Calculated properties

compound  symmetry  method  average distance from S to its 2 nearest neighbors [Å]
Ni2Sr2S5O  Amm2, No. 38  DFT-r2SCAN  2.307